Simulation summary

Ba4Pt4In2SnPbGe8 in I4mm was studied in DFT (PBEsol), where its cell volume equals 923.4 Å³ and its number of formula units Z equals 2.
tetragonal Y₂SbP in P4/mmm was studied in PET-OMAD-S (machine-learned potential), where its volume of the conventional unit cell equals 101.9 Å³, its number of formula units Z equals 1 and its volume per atom equals 25.48 Å³.
Within r2SCAN meta-GGA, orthorhombic AcAg₂BSe₄ in I222 is found to have a volume of the unit cell of 368.6 Å³, a number of atoms in the cell of 16 and a volume per atom of 23.04 Å³.
tetragonal Ag₄Mg₈ZnAl₃Te₁₆ in P-4m2 was studied in r2SCAN meta-GGA, where its cell volume V (32 atoms) equals 1030 Å³.
Within r2SCAN meta-GGA, tetragonal Na₂CuTaSe₄ in P-42m is found to have a unit cell volume of 289.0 Å³ and a number of atoms in the cell of 8.
Within r2SCAN meta-GGA, orthorhombic SrPdS₂ in Cmcm is found to have a cell volume V of 375.7 Å³ and a number of atoms in the cell of 16.
Within RPBE, hexagonal tetraphosphorus decaoxide is found to have a unit cell volume (hexagonal axes, 84 atoms) of 1837 Å³.
Pb2Sn2S3Te in Pmmm was studied in PET-OMat-S (machine-learned potential), where its volume of the conventional unit cell (8 atoms) equals 225.8 Å³.
Within HSE06+D3, monoclinic NbS₂Br₂ in C2/m is found to have a cell volume V (20 atoms) of 494.0 Å³ and a volume per atom of 24.70 Å³.
Within HSE06 hybrid DFT, cubic MgHfRuAu in F-43m is found to have a unit-cell volume (Z = 4) of 271.9 Å³.
rhombohedral LaNa₃S₃ in R-3 was studied in r2SCAN meta-GGA, where its volume of the unit cell (hexagonal axes) equals 1077 Å³ and its number of atoms in the cell equals 42.
BaNi(SeO3)2 in Pnma was studied in r2SCAN+U, where its volume of the conventional unit cell equals 591.6 Å³ and its number of formula units Z equals 4.